Simulation summary

Q: What does r2SCAN+rVV10 give for LiC(101) on InSb(110)?
A: The separation work is 0.28 J/m², the minimum interfacial distance is 2.32 Å and the interface dipole Δ is -1.72 eV.

Task: estimate the GLLB-SC result for tetragonal ordered Mg$_{0.5}$Zn$_{0.5}$Se (P$\bar{4}$2$_1$m) (periodic 2/2 multilayer).
Answer: hole effective mass (harmonic mean over directions) 0.693 m_e

Task: estimate the HSE result for La3CrWO6S3 (P63/m).
Answer: calculated smallest direct band-gap energy E$_g$,dir 2.69 eV and calculated band-gap energy (incl. SOC) 2.61 eV

Task: estimate the r²SCAN result for triclinic Al$_3$GaN$_3$P (P1).
Answer: hole effective mass (harmonic mean over directions) 0.380 m_e and relative energy E$_{rel}$ (reference: Pm ordering) -16.00 meV per atom

Task: estimate the r²SCAN result for a neutral Sc vacancy in ScB12 (Fm-3m) (Sc-rich).
Answer: formation energy before relaxation 5.87 eV and change in net magnetic moment 0.0 μ_B

Task: estimate the PET-OMat-S (machine-learned potential) result for cubic CuFeInTi (F$\bar{4}$3m) (remark: not the ground state).
Answer: softest optical mode frequency at q = 0 (negative if unstable) 151.1 cm^-1

Q: What does r2SCAN+rVV10 give for Ca2LaInTe4 (P2/m)?
A: The one-dimensional r.m.s. amplitude of vibration of calcium atoms at 0 K is 0.056 Å, the one-dimensional r.m.s. amplitude of vibration of lanthanum atoms at 0 K is 0.039 Å, the one-dimensional r.m.s. amplitude of vibration of indium atoms at 0 K is 0.048 Å and the one-dimensional r.m.s. amplitude of vibration of tellurium atoms at 0 K is 0.042 Å.

Q: What does EAM (force field) give for rhombohedral CoCu$_3$ (R$\bar{3}$m)?
A: The softest optical mode frequency at q = 0 (negative if unstable) is -40.98 cm^-1.

Task: estimate the r²SCAN result for tetragonal AgRuScZr (P4mm).
Answer: interband ε$_2$ averaged over 800–2500 nm 23

Task: estimate the r²SCAN result for La2Pd3Al4Sn (P-4m2).
Answer: N(E$_F$) 0.59 per eV per atom

Task: estimate the RPA+ on HSE06's orbitals result for Au hopping between interstitial positions in zinc-blende AsB (1- charge state) (remark: HSE06's own value at that k-point differs by 0.37 eV from that with the cell's usual sampling, so the defect's levels disperse or its state differs; this method missed its lab check).
Answer: energy barrier for diffusion within the (1 1 $\bar{1}$) plane 1.72 eV

Task: estimate the r²SCAN result for triclinic STeTl (P1).
Answer: unit-cell parameter a 4.593 Å, cell parameter along the b axis 6.871 Å, lattice parameter c 7.008 Å, crystal density 6.310 g cm⁻³, mean nearest-neighbour (NN) spacing 2.672 Å and smallest first-neighbour distance of tellurium 2.386 Å

Task: estimate the r2SCAN+rVV10 result for monoclinic GeKRbS$_2$Se (C2/m).
Answer: V$_{zz}$ at the Rb nucleus 3.41 ×10²¹ V/m², asymmetry parameter of the electric field gradient at Rb 0.40, unsigned quadrupole coupling constant (QCC) of Rb 11.0 MHz, highest-frequency Rb NQR line 5.64 MHz, V$_{zz}$ at the K nucleus -0.82 ×10²¹ V/m² and asymmetry parameter of the electric field gradient at K 0.95

Task: estimate the r²SCAN result for BaZn2F6 (P-31m).
Answer: shear elastic modulus 21.9 GPa, modulus of elasticity 59.3 GPa, Poisson's ratio (μ) 0.35, crystal density 4.56 g cm⁻³, bulk modulus 66.0 GPa and universal anisotropy factor A$_U$ 1.7

Q: What does rSCAN give for hexagonal C$_2$Zr (P6/mmm)?
A: The atomic volume is 9.8 Å³/atom.

Task: estimate the HSE result for InAl3GaSb5 (Cm) (remark: doubtful).
Answer: CBM effective mass 0.16 m_e